Computed values

Within PBEsol, AgTlSn2P4 in C2, monoclinic is found to have a volume of the unit cell (16 atoms) of 398.9 Å³.
Within r2SCAN+D3(BJ), ZnInPS in R3m, rhombohedral is found to have a volume of the unit cell (hexagonal axes) of 271.2 Å³, a number of formula units Z of 3 and a volume per atom of 22.60 Å³.
Within r²SCAN, MgTi2Ir in Fm-3m, cubic is found to have a volume of the unit cell of 254.6 Å³ and a number of formula units Z of 4.
CuAu-ordered Ga2PAs was studied in PET-OMAD-S+D3(BJ) (machine-learned potential), where its volume of the unit cell equals 82.92 Å³ and its number of formula units Z equals 1.
Within mBEEF, Ga3AlAsP3 in Pmm2, orthorhombic is found to have a volume of the unit cell of 167.5 Å³ and a number of atoms in the cell of 8.
BeSe2 in Pnnm was studied in GFN1-xTB (tight binding), where its volume of the unit cell equals 102.9 Å³ and its number of atoms in the cell equals 6.
IrPdGe2 in Pmc21, orthorhombic was studied in r²SCAN, where its volume of the unit cell equals 127.0 Å³ and its number of atoms in the cell equals 8.
Within SevenNet-0 (machine-learned potential), La2Ir2Zn in Immm, orthorhombic is found to have a volume of the unit cell (10 atoms) of 226.0 Å³ and a volume per atom of 22.60 Å³.
skutterudite iridium triphosphide was studied in r²SCAN, where its volume of the unit cell equals 520.3 Å³ and its number of formula units Z equals 8.
BaSrCdAs2 in Cmc21 was studied in CHGNet 0.3.0+D3(BJ) (machine-learned potential), where its volume of the unit cell equals 592.3 Å³ and its number of formula units Z equals 4.
Within PBEsol, HfGe3O8 in P2/m, monoclinic is found to have a volume of the unit cell (12 atoms) of 122.2 Å³ and a volume per atom of 10.18 Å³.
FeOCl-type zirconium chloronitride was studied in rev-vdW-DF2, where its volume of the unit cell equals 118.8 Å³ and its number of formula units Z equals 2.
Within r²SCAN, NaGeSbTe3 in P3m1, trigonal is found to have a volume of the unit cell (Z = 1) of 181.5 Å³.
Ni5Cu5Zn2 in C2/m, monoclinic was studied in r²SCAN, where its volume of the unit cell (Z = 2) equals 268.8 Å³.
Cs3LiAg2Te3 in Cmcm, orthorhombic was studied in r2SCAN+rVV10, where its volume of the unit cell equals 1320 Å³ and its number of formula units Z equals 4.
SrTiNb2O8 in C2/m, monoclinic was studied in r²SCAN, where its volume of the unit cell (Z = 2) equals 375.0 Å³.
CdZnGe2O6 in R3, rhombohedral was studied in PBEsol, where its volume of the unit cell (hexagonal axes) equals 320.4 Å³ and its number of atoms in the cell equals 30.
Within PET-MAD-S 1.6 (machine-learned potential), silver subfluoride (Ag2F) in P-3m1, trigonal is found to have a volume of the unit cell of 44.51 Å³, a number of atoms in the cell of 3 and a volume per atom of 14.84 Å³.
Rb2SiI6 in Fm-3m, cubic was studied in r2SCAN+rVV10, where its volume of the unit cell (Z = 4) equals 1406 Å³.
Zr3Sc3Ru2Pd4 in I4/mmm was studied in PBEsol, where its volume of the unit cell (Z = 2) equals 415.0 Å³.
Mg4Sc2N in I4/mmm, tetragonal was studied in PET-OMat-S (machine-learned potential), where its volume of the unit cell (Z = 2) equals 296.5 Å³.
c-boron nitride was studied in rev-vdW-DF2, where its volume of the unit cell (8 atoms) equals 47.46 Å³ and its volume per atom equals 5.932 Å³.
Ti3Si in Fm-3m, cubic was studied in SevenNet-l3i5 (machine-learned potential), where its volume of the unit cell (16 atoms) equals 248.4 Å³ and its volume per atom equals 15.52 Å³.
Within r2SCAN+rVV10, PtIrTe6 in R-3, rhombohedral is found to have a volume of the unit cell (hexagonal axes) of 605.8 Å³ and a number of atoms in the cell of 24.